| Compound | Symmetry | System | Method | Remark | Result |
|---|---|---|---|---|---|
| Au2Ga2SeS3 | C2 | - | DFT-HSE06 | - | calculated bandgap 2.22 eV |
| AgCu4Sn intermetallic | F-43m | - | rMS-RPBEl | - | calculated bandgap 0.00 eV |
| FeTiF6 | P-1 | - | r2SCAN+U | - | atomic volume 13.5 Å^3/atom |
| K2PtAs2 | Cmcm | on the lattice of K2PtP2 | optPBE-vdW | without LO-TO splitting | top zone-centre optical mode 271 cm^-1 |
| Pd2Pt6Cu intermetallic | P-6m2 | - | DFT-r2SCAN | - | orbital-resolved DOS at E_F for Pd 4d (eV⁻¹ per Pd atom) 1.49; orbital-resolved DOS at E_F for Pt 5d (eV⁻¹ per Pt atom) 1.01; orbital-resolved DOS at E_F for Cu 3d (eV⁻¹ per Cu atom) 0.26 |
| In(SeO3)(OH) | P-1 | - | DFT-r2SCAN | without LO-TO splitting | top zone-centre optical mode 3673 cm^-1 |
| AgScO2(0001) with a PdF4(110) overlayer | - | - | r2SCAN+rVV10 with HSE06 band edges | - | valence band discontinuity ΔE_v (positive if higher in PdF4) -1.71 eV; conduction band discontinuity ΔE_c (positive if higher in PdF4) -2.27 eV |
| CrUO4 | Pbcn | at 300 K | r2SCAN+U | - | frequency ω at which the normalized cumulative κ_L of 100 nm grains reaches 50% 82 cm^-1; frequency ω at which the normalized cumulative κ_L of 100 nm grains reaches 90% 238 cm^-1 |
| CrSn(PO4)2 | P21/m | - | r2SCAN+U | - | atomic volume 12.3 Å^3/atom |
| scheelite-type hafnium germanate | - | (001)-oriented surface, top layer 2 O, then HfGe | DFT-r2SCAN | - | surface energy 1.19 J/m^2 |
| lanthanum zinc titanium oxide (La2ZnTi3O10) | I-4m2 | - | DFT-r2SCAN | - | position of the strongest Raman peak 260 cm^-1; area % of the strongest Raman peak 19; scattering efficiency of the strongest Raman line 410 ×10⁻⁹ per cm per sr; total Raman scattering efficiency 2200 ×10⁻⁹ per cm per sr; mean ε_∞ 5.28 |
| GdZnIn intermetallic | P63/mmc | (10-13)-oriented surface | DFT-r2SCAN | - | vacuum work function 3.48 eV |
| amorphous W54Pt24Co17B5 | - | - | DFT-r2SCAN | a learned potential made the glass; some cells are partly ordered; this method failed its lab check | κ_L(300 K) 0.51 W/(m K) |
| NbRh4Pt4 intermetallic | I4/mmm | - | DFT-r2SCAN | - | unscreened Drude ħω_p 5.50 eV; localized surface plasmon resonance quality factor −ε_1/ε_2 at 633 nm 0.20; solar energy absorption of an opaque layer 28 %; VLT (10 nm film) 10 %; width of the hyperbolic region 0.00 eV; mean imaginary dielectric constant ε₂ due to interband transitions at wavelengths of 800 to 2500 nm 71 |
| zinc chromium iridium oxide (ZnCrIrO6) | P42nm | - | DFT-r2SCAN | - | density of states at the Fermi level 0.12 per eV per atom |
| cesium rubidium thallium fluoride (Cs2RbTlF6) | Fm-3m | - | DFT-r2SCAN | - | mean atoms-in-molecules (AIM) basin volume for Cs 38.5 Å³; mean atoms-in-molecules (AIM) basin volume for Rb 23.6 Å³; mean atoms-in-molecules (AIM) basin volume for Tl 14.7 Å³; mean atoms-in-molecules (AIM) basin volume for F 17.7 Å³ |
| manganese telluride (MnTe3) | P21/m | - | MS1 | - | density of states within about 0.2 eV of the Fermi energy 0.480 states/eV per atom; spin polarization ratio near the Fermi energy 39.03 %; maximum spin magnetic moment on a single atom 3.178 Bohr magnetons |
| scandium molybdenum carbide (Sc3MoC4) | Immm | - | DFT-r2SCAN | - | average Bader charge of Sc 1.63 e; average Bader charge of Mo 0.43 e; average Bader charge of C -1.33 e |
| yttrium rhodium phosphide (YRhP) | I41md | - | DFT (LDA) | doubtful: it includes the strain energy of another functional's geometry | ΔH_f -1.33 eV/atom |
| Bi2Sb2Se3Te3 | C2/m | neutral interstitial Se (Se_i), 30-atom supercell, referenced to the pure elements | rVV10 | - | defect formation energy 1.35 eV |
| Ca2Co2SiC | Immm | - | DFT-r2SCAN | - | density of states at the Fermi level 0.25 per eV per atom |
| Zr3Mn3Co3SiGe2 | Imm2 | - | DFT-PBEsol | - | transverse elastic wave velocity in the polycrystal 3.349 km s⁻¹; elastic-constant Debye temperature T_D 472.4 K |
| half-Heusler TaCoSn | F-43m | - | DFT-HSE06 | - | ion-clamped dielectric constant 18.1; optical refractive index 4.26; refractive index anisotropy (Δn) 0.000; reflectivity below the band gap 0.384; α_e 10.5 Å³ per formula unit |
| titanium nickel bismuth antimonide (Ti3Ni4Bi2Sb2) | I-42m | p-type conduction | HSE06 + SOC | - | S at carrier concentration 1e+18 cm⁻³ and T = 300 K 556 uV/K; S at carrier concentration 1e+19 cm⁻³ and T = 300 K 358 uV/K; S at carrier concentration 1e+20 cm⁻³ and T = 300 K 163 uV/K; S at carrier concentration 1e+21 cm⁻³ and T = 300 K 50 uV/K |
| B1 lithium hydride | - | Cu at the Li position (CuLi) | DFT-HSE06 | - | ε(+1/+2) − E_v 0.65 eV; E_c − ε(+1/+2) 3.32 eV; ε(0/+1) − E_v 1.39 eV; E_c − ε(0/+1) 2.58 eV |
| Ag/AlGaAs2(001) interface | - | - | DFT-r2SCAN | - | specific interfacial energy 0.98 J/m^2 |
| SmRh2Ge2 | I4/mmm | (105) surface | DFT-r2SCAN | - | surface energy 1.38 J/m^2 |
| copper platinum gallium oxide (CuPtGaO4) | Imma | - | HSE06 + SOC | - | Seebeck coefficient S_a of the undoped material at 900 K -719 uV/K; intrinsic b-axis thermopower at 900 K -728 uV/K; intrinsic c-axis thermopower at 900 K -742 uV/K |
| α-quartz silicon(IV) oxide | P3221 | Pb at the Si position (PbSi) | r2SCAN with HSE06 band edges | - | ε(0/+1) − E_v 1.22 eV; E_c − ε(0/+1) 6.56 eV; ε(-1/0) − E_v 4.62 eV; E_c − ε(-1/0) 3.16 eV; ε(-2/-1) − E_v 5.20 eV; E_c − ε(-2/-1) 2.58 eV |
| GdTi2Ir2 intermetallic | I4/mmm | - | DFT-r2SCAN | - | net magnetic moment μ 1.61 μB per atom |
| SbTe | P-3m1 | electrons in the conduction band | r2SCAN + SOC | The undoped crystal's own electrons and holes change the coefficient by 10 μV/K or more up to 10¹⁹ per cm³ at 300 K, up to 10²⁰ at 600 K and up to 10²⁰ at 900 K, and the second set's often at heavier doping and lower temperature too. Those values, of which some even have their sign reversed, hang on the overlap, and on giving electrons and holes the same relaxation time. r2SCAN can close a real gap. HSE06 gives these bands no gap | S at carrier concentration 1e+21 cm⁻³ and T = 900 K -97 uV/K |
| calcium tellurate | Pbcn | p-type conduction | HSE06 + SOC | - | (S²σ/τ)_max at room temperature 8.6 ×10¹⁰ W/(m K² s); (S²σ/τ)_max at T = 600 K 13 ×10¹⁰ W/(m K² s); (S²σ/τ)_max at T = 900 K 14 ×10¹⁰ W/(m K² s) |